Calculated properties

compound  symmetry  case  method  formation energy with respect to competing phases (LDA) [meV/atom]
rhombohedral lanthanum gallate  R-3c, rhombohedral  compare: mixture  LDA against the same mixture  -36
CaPt(CN)2  Amm2, orthorhombic  compare: mixture  LDA against the same mixture  351
LaMgAl  Imma, orthorhombic  compare: mixture  LDA against the same mixture  8
LiPdF2  R-3m, rhombohedral  compare: mixture  LDA against the same mixture  -29
KRh4Zn2P2  P4/mmm  compare: mixture  LDA against the same mixture  55
LiPdH  P4/mmm  compare: mixture  LDA against the same mixture  2
Ru7B3  P63mc  compare: mixture  LDA against the same mixture  83
Cs2Li5Zn2Cl11  R3, rhombohedral  compare: mixture  LDA against the same mixture  48
Nb5Al3B  P63/mcm, hexagonal  compare: mixture  LDA against the same mixture  32
Zn(OH)2·2H2O  C2, monoclinic  compare: mixture  LDA against the same mixture  28